Task: estimate the MACE-MPA-0 (machine-learned potential) result for AgAuPbO2 (space group C2/c, #15).
Answer: cell volume (Z = 4) 371.5 Å³